We ran HISS on CoPd5HfGe4 [Amm2] and found that its unit cell volume is 332.2 Å³ and its number of atoms in the cell is 22.

We ran rVV10 on HfPtS3Se [Cm] and found that its unit cell volume is 266.5 Å³ and its number of atoms in the cell is 12.